Experiment gives unstrained ZnO (P63mc) a thermal conductivity of 0.6 W/(cm K) and a thermal conductivity of 54 W/(m K) (single crystal, along c, 300 K). Experiment gives unstrained ZnO (wurtzite, P63mc) a thermal conductivity of 60 W/(m K) (in the basal plane).
Q: What does PBEsol give for wurtzite ZnO [P63mc] (+1% uniaxial strain along [1-100])?
A: The wavenumber of the lowest-lying optical phonon at the Brillouin zone centre (negative if imaginary) is 88.37 1/cm, the mean phonon thermal conductivity κ_ph at a temperature of 300 K is 45.86 W/(m·K), the κ_ph(300 K) perpendicular to the c axis is 44.61 W/(m·K), the lattice thermal conductivity in the c direction at 300 K is 48.38 W/(m·K) and the κ_l,avg (300 K, no isotope scattering) is 50.72 W/(m·K).

Q: What does PBEsol give for ScMnRuSi2 [I-4m2, No. 119]?
A: The density of states within about 0.2 eV of the Fermi energy is 0.410 states/eV per atom, the spin polarisation in the vicinity of the Fermi level is 13.17 %, the G_VRH is 70.50 GPa, the Young's modulus (Voigt–Reuss–Hill average) is 184.8 GPa, the single-crystal elastic constant C11 is 229.8 GPa and the single-crystal elastic constant C12 is 127.7 GPa.

Task: estimate the r2SCAN+rVV10 result for Ta2SnMoS6Se2 [Pm] (1 + 1 superlattice).
Answer: mean bond length at the Mo site for 6-fold coordination 2.489 Å and mean bond length at the Sn site for 6-fold coordination 2.632 Å

Q: What does SevenNet-l3i5 (machine-learned potential) give for Ti2WNi [P4/mmm]?
A: The wavenumber of the lowest-lying optical phonon at the Brillouin zone centre (negative if imaginary) is 107.9 1/cm.